rVV10 predicts that monoclinic W2VS3Se3 (Cm) has a unit cell volume (Z = 2) of 353.2 Å³.
DFT-HSE06 gives monoclinic AgInS2O8 (C2/m) a volume of the conventional unit cell of 345.9 Å³ and a number of formula units Z of 2.
DFT-r2SCAN predicts that monoclinic Dy2O3 has a volume of the conventional unit cell (30 atoms) of 410.4 Å³.
DFT-r2SCAN predicts that tetragonal Ca2LaAgF8 (P4/mmm) has a conventional cell volume (Z = 1) of 175.3 Å³ and a volume per atom of 14.61 Å³.
DFT-HSE06 predicts that rhombohedral Al (R-3m) has a unit cell volume (hexagonal axes) of 48.84 Å³, a number of atoms in the cell of 3 and a volume per atom of 16.28 Å³.
MACE-MPA-0 (machine-learned potential) predicts that orthorhombic MnCoPdPt (Pmm2) (remark: not the ground state) has a volume of the conventional unit cell (Z = 1) of 56.76 Å³.
r²SCAN+rVV10 gives Cs2LiYBr6 (Fm-3m) a cell volume (Z = 4) of 1317 Å³.
r²SCAN+rVV10 predicts that monoclinic Li2Sr2Zn (C2/c) has a volume of the unit cell (Z = 4) of 612.0 Å³ and a volume per atom of 30.60 Å³.
rev-vdW-DF2 predicts that hexagonal WHfS4 (P-6m2) has a volume of the unit cell of 118.4 Å³ and a number of atoms in the cell of 6.
DFT-r2SCAN gives Mg3Sb2 (Ia-3) a volume of the unit cell of 2359 Å³ and a number of formula units Z of 16.
DFT-PBEsol gives hexagonal MnB2 (P6/mmm) a unit cell volume (3 atoms) of 22.26 Å³ and a volume per atom of 7.421 Å³.
DFT-PBEsol predicts that orthorhombic CoCu (Cmmm) has a cell volume (Z = 8) of 173.6 Å³ and a volume per atom of 10.85 Å³.
DFT-r2SCAN predicts that tetragonal Al2AsBi (I-42d) has a unit cell volume of 433.7 Å³, a number of atoms in the cell of 16 and a volume per atom of 27.11 Å³.
DFT-r2SCAN predicts that orthorhombic Zr10Al3Sb3 (Fmm2) has a conventional cell volume (64 atoms) of 1386 Å³.
r²SCAN+rVV10 predicts that AuTh2N2H (R3m) has a volume of the conventional unit cell (hexagonal axes) of 343.3 Å³ and a number of atoms in the cell of 18.
DFT-r2SCAN gives tetragonal PdPt5Sn2 (I4/mmm) a unit cell volume (Z = 2) of 259.8 Å³.